First-principles data

| compound | symmetry | method | remark | result |
|---|---|---|---|---|
| ScAgAu3 | Cm | DFT-PBEsol | - | conventional cell volume 171.9 Å³; number of formula units Z 2 |
| Co4GaGe5 | P-3m1, No. 164 | DFT (r2SCAN) | - | cell volume (10 atoms) 134.8 Å³ |
| Sr3NiZn2Sb4 | P-1, No. 2 | DFT (r2SCAN) | - | unit cell volume 2276 Å³; number of atoms in the cell 80 |
| MnAuCu | I4mm, No. 107 | DFT-PBEsol | - | unit cell volume (Z = 2) 84.51 Å³ |
| Hf2CoCuGe2 | P3m1, No. 156 | r2SCAN-L | - | conventional cell volume (6 atoms) 94.47 Å³; volume per atom 15.75 Å³ |
| YPtMg | P-62m, No. 189 | WC | - | conventional cell volume 187.6 Å³; number of formula units Z 3 |
| NaC | Immm, No. 71 | BEEF-vdW | - | unit cell volume (Z = 4) 144.9 Å³ |
| Ga3AlN4 | Cm, No. 8 | GFN1-xTB (tight binding) | - | unit cell volume 204.8 Å³; number of atoms in the cell 16; volume per atom 12.80 Å³ |
| CePdSbH | P3m1, No. 156 | DFT (r2SCAN) | - | unit-cell volume 75.60 Å³; number of atoms in the cell 4 |
| NaKPdC2 | P3m1, No. 156 | MACE-MPA-0 (machine-learned potential) | - | unit cell volume 109.1 Å³; number of atoms in the cell 5 |
| WO3 | P4/nmm, No. 129 | DFT-PBE | - | unit cell volume (8 atoms) 114.7 Å³ |
| C13H13NO3S | P2_1, No. 4 | r2SCAN+rVV10 | - | unit cell volume 593.3 Å³; number of atoms in the cell 62; volume per atom 9.570 Å³ |
| ZrFe2Al | Immm, No. 71 | MACE-MPA-0 (machine-learned potential) | - | cell volume V 113.1 Å³; number of atoms in the cell 8; volume per atom 14.13 Å³ |
| NaIn3P2Se2 | P-4m2 | DFT (r2SCAN) | - | volume of the unit cell 225.0 Å³; number of atoms in the cell 8 |
| Pd6B | C2/c | DFT (r2SCAN) | - | unit-cell volume 392.6 Å³; number of atoms in the cell 28; volume per atom 14.02 Å³ |
| CuCd2GaTe4 | I-42m, No. 121 | hybrid DFT (HSE06) | - | cell volume (16 atoms) 501.9 Å³ |
| CdSiO3 | Cm | DFT-PBEsol | - | unit cell volume 220.7 Å³; number of atoms in the cell 20; volume per atom 11.04 Å³ |
| Cd2ZnTe3 | P-3m1, No. 164 | SevenNet-0 (machine-learned potential) | - | unit cell volume (6 atoms) 163.5 Å³ |
| W9InAs2 | P4/mmm, No. 123 | DFT (r2SCAN) | - | volume of the conventional unit cell (Z = 1) 204.4 Å³ |
| WMo3 | R-3m, No. 166 | PET-OMAD-S (machine-learned potential) | - | unit cell volume (hexagonal axes) 185.2 Å³; number of formula units Z 3; volume per atom 15.44 Å³ |
| Hf2CoPdGe2 | P3m1, No. 156 | r2SCAN-L | - | unit cell volume 98.77 Å³; number of atoms in the cell 6; volume per atom 16.46 Å³ |
| Sr2Rh3Ge | R-3m, No. 166 | DFT (r2SCAN) | - | volume of the unit cell (hexagonal axes, 18 atoms) 341.8 Å³ |
| Nb2MoTe6 | C2/m | rev-vdW-DF2 | - | unit-cell volume (Z = 2) 476.6 Å³; volume per atom 26.48 Å³ |
| KBa2BiO5 | Immm, No. 71 | hybrid DFT (HSE06) | - | volume of the conventional unit cell (Z = 2) 336.1 Å³; volume per atom 18.67 Å³ |
| Sr8Ni | Fm-3m, No. 225 | DFT (r2SCAN) | - | conventional cell volume 1803 Å³; number of atoms in the cell 36 |
| Na3AuO2 | P42/mnm | MACE-MPA-0 (machine-learned potential) | - | volume of the conventional unit cell 438.5 Å³; number of atoms in the cell 24 |
| RbRhH3 | Pm-3m, No. 221 | DFT (r2SCAN) | - | cell volume V (Z = 1) 55.90 Å³; volume per atom 11.18 Å³ |
| Rb2Ga2B2P4O16(OH)2 | P-1 | DFT (r2SCAN) | - | volume of the unit cell (Z = 1) 345.6 Å³ |
| MgSn2 | C2/c, No. 15 | PET-MAD-S 1.6 (machine-learned potential) | doubtful | volume of the conventional unit cell (12 atoms) 296.1 Å³; volume per atom 24.68 Å³ |
| MgZnTiO4 | Cm, No. 8 | MACE-MPA-0+D3(BJ) (machine-learned potential) | - | conventional cell volume 166.1 Å³; number of atoms in the cell 14 |
| InCr(BO3)2 | R-3 | r2SCAN+U+rVV10 | - | unit cell volume (hexagonal axes, Z = 3) 284.4 Å³ |
| TaNbP2 | Imm2, No. 44 | MACE-MPA-0 (machine-learned potential) | - | unit-cell volume (8 atoms) 124.0 Å³; volume per atom 15.49 Å³ |